orthorhombic Ag2 Ba1 Se4 Si1 [I222]
functional: r²SCAN+rVV10
unit cell volume: 412.3 Å³
number of formula units Z: 2

IrRh [Pmm2]
functional: RPBE
unit cell volume (6 atoms): 86.79 Å³

27R-SiC [R3m]
functional: GFN1-xTB (tight binding)
unit cell volume (hexagonal axes): 609.8 Å³
number of formula units Z: 27

orthorhombic Al4 As1 P2 Sb1 [Pmm2]
functional: DFT (PBEsol)
unit cell volume: 184.4 Å³
number of formula units Z: 1
volume per atom: 23.05 Å³

CaMgNi [P-62m]
functional: r2SCAN meta-GGA
unit cell volume: 188.1 Å³
number of atoms in the cell: 9

rhombohedral Cu5 Ni1 Pt2 [R3m]
functional: PET-OMat-S (machine-learned potential)
unit cell volume (hexagonal axes): 309.3 Å³
number of atoms in the cell: 24
volume per atom: 12.89 Å³

orthorhombic Cl3 Cr1 F1 Tl2 [Immm]
functional: r2SCAN meta-GGA
unit cell volume: 344.9 Å³
number of atoms in the cell: 14
volume per atom: 24.64 Å³

Hf6ZrTiRh4 [I4mm]
functional: DFT (PBEsol)
unit cell volume: 427.9 Å³
number of atoms in the cell: 24
volume per atom: 17.83 Å³

cubic Li1 Sb1 Zn1 [F-43m]
functional: r²SCAN+rVV10
unit cell volume: 251.8 Å³
number of formula units Z: 4

AgBiTeSe [P3m1]
functional: r²SCAN+rVV10
unit cell volume (4 atoms): 119.6 Å³
volume per atom: 29.89 Å³

BiFe2SbO6 [Cm]
functional: DFT (PBE)
unit cell volume: 288.4 Å³
number of formula units Z: 2
volume per atom: 14.42 Å³

Ta5Cu [Cmmm]
functional: HSE06 hybrid DFT
unit cell volume: 206.3 Å³
number of formula units Z: 2
volume per atom: 17.19 Å³

orthorhombic Au4 Sc3 Zn2 [Amm2]
functional: r2SCAN meta-GGA
unit cell volume (Z = 2): 330.7 Å³
volume per atom: 18.37 Å³

Ba2CoTeO6 [C2/m]
functional: r²SCAN+U
unit cell volume (60 atoms): 837.6 Å³

trigonal Hf1 N3 Ru2 [P-3m1]
functional: DFT (PBEsol)
unit cell volume (6 atoms): 60.01 Å³

monoclinic Br4 Pb1 Zn1 [P2/m]
functional: DFT-LDA
unit cell volume (6 atoms): 161.2 Å³